With r2SCAN, we obtain for Cu2SO4 (space group C2/c) a highest polar longitudinal frequency of 1145 cm-1.
Calculations on NaY(CO3)F2 (space group Pnma) with r2SCAN yield a highest polar longitudinal frequency of 1653 cm-1.
With r2SCAN, we obtain for hexagonal perovskite Nb4Ba5O15 a highest polar longitudinal frequency of 855 cm-1.
Calculations on CrO5P (space group Pnma) with r²SCAN+U and HSE06 yield a highest polar longitudinal frequency of 1189 cm-1.
With r2SCAN, we obtain for Al22Mg7O40 (space group Cm) a highest polar longitudinal frequency of 924 cm-1.
Calculations on Na7Al(CO3)2(HCO3)2F4 (space group P-1) with r2SCAN yield a highest polar longitudinal frequency of 2727 cm-1.
Calculations on RhLa4O7 (space group C2/m) with PBEsol+U yield a highest polar longitudinal frequency of 654 cm-1.
Calculations on NaGe2N3 (space group Cmc2_1) with r2SCAN yield a highest polar longitudinal frequency of 996 cm-1.
Calculations on Sn3PO4F3 (space group R3) with r2SCAN yield a highest polar longitudinal frequency of 1086 cm-1.
With r2SCAN, we obtain for Al2AsP (space group I-42d) a highest polar longitudinal frequency of 468 cm-1.
With r²SCAN and HSE06, we obtain for Ca4EuO10B3 (space group Cm) a highest polar longitudinal frequency of 1359 cm-1.